We ran r2SCAN+rVV10 with HSE06 band edges on a film of F-43m CdTe (100) on I4/mcm KInTe2 (211) and found that its Ev(CdTe) - Ev(KInTe2) is 0.847 eV and its Ec(CdTe) - Ec(KInTe2) is 0.528 eV. When P63/mmc SrCuAs(10-10) on P42/mnm GeO2(100) is calculated with r2SCAN+rVV10 with HSE06 band edges, the Ev(SrCuAs) - Ev(GeO2) is 4.35 eV and the Ec(SrCuAs) - Ec(GeO2) is 1.13 eV. When a film of Fm-3m CsF (110) on I-42d CuGaSe2 (101) is calculated with r2SCAN+rVV10 with HSE06 band edges, the Ev(CsF) - Ev(CuGaSe2) is -2.85 eV and the Ec(CsF) - Ec(CuGaSe2) is 3.13 eV. We ran r2SCAN+rVV10 with HSE06 band edges on a film of P63/mmc InGaO3 (10-10) on R3m ZrCl2 (0001) and found that its Ev(InGaO3) - Ev(ZrCl2) is -2.50 eV and its Ec(InGaO3) - Ec(ZrCl2) is -0.58 eV. We ran r2SCAN+rVV10 with HSE06 band edges on P4/nmm BiOF(001) on P63/mmc GaS(0001) and found that its Ev(BiOF) - Ev(GaS) is -1.31 eV and its Ec(BiOF) - Ec(GaS) is 0.611 eV. We ran r2SCAN+rVV10 with HSE06 band edges on a film of F-43m BP (110) on Pnma LaScO3 (100) and found that its Ev(BP) - Ev(LaScO3) is 2.98 eV and its Ec(BP) - Ec(LaScO3) is -0.911 eV. We ran r2SCAN+rVV10 with HSE06 band edges on P-62m CaAgP(10-10) on Pnma SrZnO2(101) and found that its Ev(CaAgP) - Ev(SrZnO2) is 2.78 eV and its Ec(CaAgP) - Ec(SrZnO2) is -0.93 eV. We ran r2SCAN+rVV10 with dielectric-dependent hybrid r2SCAN band edges on a film of I-42d CuAlSe2 (110) on Fd-3m Ge (110) (remark: not checked against measurements) and found that its Ev(CuAlSe2) - Ev(Ge) is -1.32 eV and its Ec(CuAlSe2) - Ec(Ge) is 0.63 eV. We ran r2SCAN+rVV10 with HSE06 band edges on a film of I-42m Ag2BaGeS4 (100) on Pmc21 AlInN2 (110) [wurtzite (10-10)] and found that its Ev(Ag2BaGeS4) - Ev(AlInN2) is 1.31 eV and its Ec(Ag2BaGeS4) - Ec(AlInN2) is 0.425 eV. We ran r2SCAN+rVV10 with HSE06 band edges on a film of F-43m InP (111)B on P-3m1 Ge2Sb2Te5 (0001) and found that its Ev(InP) - Ev(Ge2Sb2Te5) is -0.13 eV and its Ec(InP) - Ec(Ge2Sb2Te5) is 0.92 eV. When P63/mmc InSe(0001) on I4/mmm Ba2PbO4(112) is calculated with r2SCAN+rVV10 with HSE06 band edges, the Ev(InSe) - Ev(Ba2PbO4) is 0.64 eV and the Ec(InSe) - Ec(Ba2PbO4) is -0.65 eV. We ran r2SCAN+rVV10 with HSE06 band edges on a film of P63mc ZnO (11-20) on Fm-3m Ba2MgWO6 (111) and found that its Ev(ZnO) - Ev(Ba2MgWO6) is 0.98 eV and its Ec(ZnO) - Ec(Ba2MgWO6) is -0.79 eV. We ran r2SCAN+rVV10 with HSE06 band edges on a film of Pnma YCuS2 (100) on P-4m2 InGaSb2 (001) [zincblende (100)] and found that its Ev(YCuS2) - Ev(InGaSb2) is -1.87 eV and its Ec(YCuS2) - Ec(InGaSb2) is 0.67 eV. We ran r2SCAN+rVV10 with HSE06 band edges on Fd-3m MgAl2O4(111) on P63mc GaN(11-20) and found that its Ev(MgAl2O4) - Ev(GaN) is -0.75 eV and its Ec(MgAl2O4) - Ec(GaN) is 3.32 eV. When a film of P4/nmm PrSF (001) on Cmcm Ta3N5 (001) is calculated with r2SCAN+rVV10 with HSE06 band edges (remark: 4f levels left out), the Ev(PrSF) - Ev(Ta3N5) is -1.14 eV and the Ec(PrSF) - Ec(Ta3N5) is -1.30 eV. When P21 HfZrO4(001) [ferroelectric hafnia (100)] on P-3m1 SrZn2As2(0001) is calculated with r2SCAN+rVV10 with HSE06 band edges, the Ev(HfZrO4) - Ev(SrZn2As2) is -4.82 eV and the Ec(HfZrO4) - Ec(SrZn2As2) is -0.18 eV. We ran r2SCAN+rVV10 with HSE06 band edges on a film of P4/nmm LaCuOSe (102) on Fm-3m BaO (100) and found that its Ev(LaCuOSe) - Ev(BaO) is 1.48 eV and its Ec(LaCuOSe) - Ec(BaO) is 0.88 eV. When R-3c Cr2O3(0001) on F-43m CdS(111)A is calculated with r2SCAN+rVV10 with HSE06 band edges, the Ev(Cr2O3) - Ev(CdS) is -0.266 eV and the Ec(Cr2O3) - Ec(CdS) is 2.17 eV. When a film of P-3m1 SnS2 (0001) on Pnma BaCO3 (001) is calculated with r2SCAN+rVV10 with HSE06 band edges, the Ev(SnS2) - Ev(BaCO3) is -0.90 eV and the Ec(SnS2) - Ec(BaCO3) is -4.88 eV. When F-43m InP(110) on Pa-3 RuS2(100), fit 2 is calculated with r2SCAN+rVV10 with HSE06 band edges, the Ev(InP) - Ev(RuS2) is 0.642 eV and the Ec(InP) - Ec(RuS2) is 0.275 eV. We ran r2SCAN+rVV10 with HSE06 band edges on P4/nmm LaCuOS(102) on F-43m AlP(100) and found that its Ev(LaCuOS) - Ev(AlP) is 0.05 eV and its Ec(LaCuOS) - Ec(AlP) is 0.64 eV. When a film of P-4m2 AlInAs2 (100) [zincblende (110)] on F-43m CuBr (110) is calculated with r2SCAN+rVV10 (remark: not checked against measurements), the Ev(AlInAs2) - Ev(CuBr) is 0.02 eV and the Ec(AlInAs2) - Ec(CuBr) is 0.28 eV. When a film of P4/nmm LaOBr (001) on P-3m1 TiS2 (0001) is calculated with r2SCAN+rVV10 with HSE06 band edges, the Ev(LaOBr) - Ev(TiS2) is -1.52 eV and the Ec(LaOBr) - Ec(TiS2) is 2.89 eV. We ran r2SCAN+rVV10 with HSE06 band edges on P21/m HfSe3(001) on P21/c SrNb2O6(010) and found that its Ev(HfSe3) - Ev(SrNb2O6) is 1.89 eV and its Ec(HfSe3) - Ec(SrNb2O6) is -1.79 eV. When a film of C2221 Y3TaO7 (100) on Pm-3m SrZrO3 (110) is calculated with r2SCAN+rVV10 with HSE06 band edges, the Ev(Y3TaO7) - Ev(SrZrO3) is 0.209 eV and the Ec(Y3TaO7) - Ec(SrZrO3) is 0.426 eV. We ran r2SCAN+rVV10 with HSE06 band edges on a film of Fm-3m RbBr (100) on P63mc CdS (11-20) and found that its Ev(RbBr) - Ev(CdS) is -1.79 eV and its Ec(RbBr) - Ec(CdS) is 1.38 eV. We ran r2SCAN+rVV10 with HSE06 band edges on a film of Cm B4C (010) on F-43m ScPtSb (110) and found that its Ev(B4C) - Ev(ScPtSb) is -1.65 eV and its Ec(B4C) - Ec(ScPtSb) is 1.35 eV. When a film of Pbca PdS2 (001) on I-42d MgGeP2 (100) is calculated with r2SCAN+rVV10 with HSE06 band edges, the Ev(PdS2) - Ev(MgGeP2) is 0.620 eV and the Ec(PdS2) - Ec(MgGeP2) is -0.559 eV. When a film of Pmc21 AlGaN2 (010) [wurtzite (10-10)] on R-3c GaF3 (01-12) is calculated with r2SCAN+rVV10 with HSE06 band edges, the Ev(AlGaN2) - Ev(GaF3) is 3.73 eV and the Ec(AlGaN2) - Ec(GaF3) is 0.36 eV. We ran r2SCAN+rVV10 with HSE06 band edges on Pnnm FeP2(010) on Aea2 Si2CN4(100) and found that its Ev(FeP2) - Ev(Si2CN4) is 1.44 eV and its Ec(FeP2) - Ec(Si2CN4) is -2.71 eV. We ran r2SCAN+rVV10 with HSE06 band edges on a film of F-43m GaN (100) on Cmcm InBr (010) and found that its Ev(GaN) - Ev(InBr) is -1.10 eV and its Ec(GaN) - Ec(InBr) is 0.60 eV. We ran r2SCAN+rVV10 with HSE06 band edges on R-3m RbSmSe2(10-14) on I-43m Li3NbO4(110) (remark: 4f levels left out) and found that its Ev(RbSmSe2) - Ev(Li3NbO4) is 2.74 eV and its Ec(RbSmSe2) - Ec(Li3NbO4) is -0.24 eV.